DFT results

Within DFT (r2SCAN), PtY3N [Cmcm, No. 63] is found to have an elastic constant (C44) of 7.5 GPa, an elastic constant (C55) of 60.3 GPa and an elastic constant (C66) of 46.8 GPa.
Within DFT (r2SCAN), Ba2In2Sn2P [C2/m] is found to have an elastic constant (C46) of 3.4 GPa.
Ba(ClO3)2·H2O [C2/c, No. 15] was studied in DFT (r2SCAN), where its elastic constant (C46) equals -3.6 GPa.
AlW3O8 [P-1] was studied in r2SCAN+U, where its elastic constant (C45) equals -8.3 GPa, its elastic constant (C46) equals -21.1 GPa and its elastic constant (C56) equals 2.9 GPa.
Within DFT (r2SCAN), Sn4InMg8 [Pm-3m, No. 221] is found to have an elastic constant (C11) of 63.1 GPa, an elastic constant (C12) of 35.8 GPa and an elastic constant (C44) of 20.3 GPa.
Ir4La2GeSb3 [P-4m2, No. 115] was studied in DFT (r2SCAN), where its elastic constant (C11) equals 204 GPa, its elastic constant (C12) equals 95.4 GPa, its elastic constant (C13) equals 131 GPa, its elastic constant (C33) equals 218 GPa, its elastic constant (C44) equals 54.6 GPa and its elastic constant (C66) equals 35.9 GPa.
Cu2BiYSr2O7 [Ima2, No. 46] was studied in DFT (r2SCAN), where its elastic constant (C11) equals 173 GPa, its elastic constant (C12) equals 53.1 GPa, its elastic constant (C13) equals 53.1 GPa, its elastic constant (C22) equals 242 GPa, its elastic constant (C23) equals 90.4 GPa and its elastic constant (C33) equals 239 GPa.
C10H10Cl2 [P2_1, No. 4] was studied in r2SCAN+rVV10, where its elastic constant (C46) equals 0.3 GPa.
Within DFT (r2SCAN), Ag3Au3Al2 [Pmmm] (remark: elastically unstable) is found to have an elastic constant (C44) of 58.1 GPa, an elastic constant (C55) of 61.3 GPa and an elastic constant (C66) of -2.6 GPa.
Within r2SCAN+rVV10, PdTe2Se4 [Cmmm, No. 65] is found to have an elastic constant (C11) of 64.5 GPa, an elastic constant (C12) of 26.5 GPa, an elastic constant (C13) of 45.1 GPa, an elastic constant (C22) of 89.4 GPa, an elastic constant (C23) of 26.4 GPa and an elastic constant (C33) of 75.1 GPa.
NbZrSi [P4/nmm, No. 129] was studied in DFT (r2SCAN), where its elastic constant (C11) equals 198 GPa, its elastic constant (C12) equals 191 GPa, its elastic constant (C13) equals 76.9 GPa, its elastic constant (C33) equals 338 GPa, its elastic constant (C44) equals 94.3 GPa and its elastic constant (C66) equals 145 GPa.
Within r2SCAN+U, iron cobaltite (Co2FeO4) [Imma, No. 74] is found to have an elastic constant (C11) of 300 GPa, an elastic constant (C12) of 100 GPa, an elastic constant (C13) of 147 GPa, an elastic constant (C22) of 310 GPa, an elastic constant (C23) of 157 GPa and an elastic constant (C33) of 257 GPa.
Within DFT (r2SCAN), CaYPt2P2 [P-3m1] is found to have an elastic constant (C11) of 236 GPa, an elastic constant (C12) of 143 GPa, an elastic constant (C13) of 52.7 GPa, an elastic constant (C33) of 141 GPa, an elastic constant (C44) of 41.1 GPa and an elastic constant (C14) of 0.7 GPa.
Within DFT (r2SCAN), ZnMgSc [P-62m, No. 189] is found to have an elastic constant (C11) of 115 GPa, an elastic constant (C12) of 26.2 GPa, an elastic constant (C13) of 59.1 GPa, an elastic constant (C33) of 72.0 GPa and an elastic constant (C44) of 69.8 GPa.
ZnIrCa6 [Amm2, No. 38] was studied in DFT (r2SCAN), where its elastic constant (C11) equals 46.6 GPa, its elastic constant (C12) equals 19.9 GPa, its elastic constant (C13) equals 16.6 GPa, its elastic constant (C22) equals 47.5 GPa, its elastic constant (C23) equals 23.0 GPa and its elastic constant (C33) equals 31.3 GPa.
Cu3Ni2Ti2 [C2/m, No. 12] was studied in DFT (r2SCAN), where its elastic constant (C11) equals 263 GPa, its elastic constant (C12) equals 144 GPa, its elastic constant (C13) equals 110 GPa, its elastic constant (C22) equals 216 GPa, its elastic constant (C23) equals 172 GPa and its elastic constant (C33) equals 217 GPa.